TaN(11-20) [P-62m]/MgO(100) [Fm-3m] interface
functional: r²SCAN+rVV10
minimum distance across the interface d_min: 2.07 Å

K2TaF8 (space group P-1)
functional: r2SCAN meta-GGA
total spin moment (SOC included): 1.00 μB per formula unit

hexagonal Sn4Pd6Ca (space group P-6m2)
functional: r2SCAN meta-GGA
ε2^inter(0.5 eV): 77
ε2^inter(0.75 eV): 65
ε2^inter(1 eV): 46
ε2^inter(1.25 eV): 30
ε2^inter(1.5 eV): 17
ε2^inter(2 eV): 18

forsterite (Mg2SiO4), point defect Li_Mg
functional: the study of a defect (r²SCAN, against HSE06's band edges, with one trapped carrier's self-interaction removed)
mid-gap defect formation energy in the most favourable chemical-potential limit: -0.07 eV